Computed values

According to DFT-HSE06, half-Heusler AsHfRh has a unit cell volume of 219.4 Å³, a number of formula units Z of 4 and a volume per atom of 18.28 Å³.
According to r²SCAN+rVV10, AuBaBiSr (F4̄3m) has a cell volume V (16 atoms) of 532.5 Å³.
According to PET-OMat-S+D3(BJ) (machine-learned potential), HfO₄Sn (Cmmm) has a unit-cell volume of 150.0 Å³ and a number of formula units Z of 2.
At the PET-OMat-S (machine-learned potential) level, cubic In₂S₄Zn shows a unit cell volume (Z = 8) of 1239 Å³.
According to r²SCAN+D3(BJ), ClIrS (P3m1) has a cell volume V (Z = 1) of 58.31 Å³ and a volume per atom of 19.44 Å³.
At the vdW-DF2 level, AlCuY (C2/m) shows a volume of the conventional unit cell of 246.8 Å³ and a number of formula units Z of 4.
At the LAK level, cubic BaF₂ shows a cell volume V of 240.7 Å³ and a number of atoms in the cell of 12.
According to DFT-PBE, O₈Sn₃Zr (P4̄m2) has a cell volume (12 atoms) of 172.4 Å³.
According to DFT-r2SCAN, GeTa (Fm3̄m) has a conventional cell volume of 142.9 Å³ and a number of atoms in the cell of 8.
According to rVV10, AlGaIn₂SSeTe₂ (Cm) has a cell volume of 501.1 Å³ and a number of atoms in the cell of 16.
At the DFT-HSE06 level, TaPdZn2 (P4/mmm) shows a cell volume V of 60.31 Å³, a number of formula units Z of 1 and a volume per atom of 15.08 Å³.
According to r²SCAN+rVV10, Cd₃O₈Zn (R3̄) has a cell volume (hexagonal axes) of 416.1 Å³ and a number of formula units Z of 3.